- NaLiSn2Br3Cl3 in R3: DD-r²SCANH with spin-orbit coupling computed band-gap energy 4.89 eV
- BiSbTe3 in Cc: revTPSS (remark: doubtful: so small a gap may close between the k-points) computed band-gap energy 0.07 eV